Calculated properties

crystal	space group	theory	remark	result	experiment
C$_{19}$H$_{30}$I$_2$N$_5$Rh	P1	HSE	-	calculated smallest valence-to-conduction band separation at the same k-point 4.38 eV; bandgap calculated with spin–orbit coupling (SOC) 4.15 eV; calculated lowest direct bandgap including spin-orbit interaction 4.15 eV	-
Tl3Er2ScTe6	C2/m	r2SCAN+rVV10	4f levels left out	calculated smallest valence-to-conduction band separation at the same k-point 0.95 eV; bandgap calculated with spin–orbit coupling (SOC) 0.41 eV; calculated lowest direct bandgap including spin-orbit interaction 0.79 eV	-
K3 Mn1 S3	P2$_1$/c	r2SCAN+rVV10	-	calculated smallest valence-to-conduction band separation at the same k-point 0.51 eV	-
boric acid (H$_3$BO$_3$)	P3$_2$	HSE	-	calculated smallest valence-to-conduction band separation at the same k-point 8.18 eV; bandgap calculated with spin–orbit coupling (SOC) 8.18 eV	-
Bi2 K3 Te6 Ti1	C2/m	HSE	-	calculated smallest valence-to-conduction band separation at the same k-point 1.63 eV	-
K3 Na1 O6 Pt2	C2/m	HSE	-	calculated smallest valence-to-conduction band separation at the same k-point 3.24 eV; bandgap calculated with spin–orbit coupling (SOC) 3.09 eV; calculated lowest direct bandgap including spin-orbit interaction 3.25 eV	-
orthorhombic CsFeO$_2$	-	HSE	-	calculated smallest valence-to-conduction band separation at the same k-point 4.83 eV; ρ$_{calc}$ 4.94 g/cm³; decomposition energy ΔE$_d$ (compound minus competing phases) -118 meV/atom	-
Na$_2$SO$_4$·8H$_2$O	P$\bar{1}$	r2SCAN+rVV10	-	calculated smallest valence-to-conduction band separation at the same k-point 5.91 eV	-
NiZrSnS3	P21/m	HSE	-	calculated smallest valence-to-conduction band separation at the same k-point 0.81 eV; bandgap calculated with spin–orbit coupling (SOC) 0.76 eV; calculated lowest direct bandgap including spin-orbit interaction 0.81 eV	-
As1 Hg1 P1	R3m	HSE	-	calculated smallest valence-to-conduction band separation at the same k-point 1.47 eV; bandgap calculated with spin–orbit coupling (SOC) 0.70 eV; calculated lowest direct bandgap including spin-orbit interaction 1.40 eV	-
ordered Hg$_{0.5}$Cd$_{0.5}$Te	R3m	HSE06+D3	-	calculated smallest valence-to-conduction band separation at the same k-point 0.69 eV; ρ$_{calc}$ 7.05 g/cm³	-
Ag2 Cl6 Na1 Sb1	R3	HSE	-	calculated smallest valence-to-conduction band separation at the same k-point 4.21 eV; bandgap calculated with spin–orbit coupling (SOC) 3.92 eV; calculated lowest direct bandgap including spin-orbit interaction 4.02 eV	-
NaSrAuSe2	P2/c	HSE	-	calculated smallest valence-to-conduction band separation at the same k-point 3.33 eV; bandgap calculated with spin–orbit coupling (SOC) 2.84 eV; calculated lowest direct bandgap including spin-orbit interaction 3.18 eV	-
Mo2 O15 P4	P2$_1$	HSE	-	calculated smallest valence-to-conduction band separation at the same k-point 3.30 eV	-
CaLaGa3O7	Cmm2	r²SCAN	-	calculated smallest valence-to-conduction band separation at the same k-point 3.97 eV	-
Br8 Li2 Na1 Np1	P$\bar{1}$	r2SCAN+U	-	calculated smallest valence-to-conduction band separation at the same k-point 0.49 eV; bandgap calculated with spin–orbit coupling (SOC) 0.46 eV	-
Ba1 Cu2 S2	I4$_1$/amd	r2SCANh	-	calculated smallest valence-to-conduction band separation at the same k-point 2.52 eV; ρ$_{calc}$ 4.36 g/cm³; decomposition energy ΔE$_d$ (compound minus competing phases) 38 meV/atom	Ba1 Cu2 S2 (α, Pnma): band gap = 2.3 eV
AlGeSe	R-3m	HSE	-	calculated smallest valence-to-conduction band separation at the same k-point 1.45 eV	-
CH$_7$N$_7$O$_4$	P$\bar{1}$	HSE	-	calculated smallest valence-to-conduction band separation at the same k-point 3.65 eV; bandgap calculated with spin–orbit coupling (SOC) 3.63 eV	-
charge-disproportionated calcium ferrate(IV)	-	HSE	-	calculated smallest valence-to-conduction band separation at the same k-point 1.49 eV; ρ$_{calc}$ 4.51 g/cm³	-
AlPSe4	C2/c	HSE	-	calculated smallest valence-to-conduction band separation at the same k-point 2.39 eV; bandgap calculated with spin–orbit coupling (SOC) 2.29 eV	-
SnGe2Si	I-42d	HSE	-	calculated smallest valence-to-conduction band separation at the same k-point 1.05 eV	-
Cl6 Nb1 V1	P2/m	r2SCAN+U+rVV10	-	calculated smallest valence-to-conduction band separation at the same k-point 0.20 eV	-